- Fe₇Co₂ [P-3m1, #164]: r2SCAN+DMFT at 600 K with a fixed double counting DMFT-calculated S²/ρ in the PM phase at 600 K 0.0 μW/(cm K²)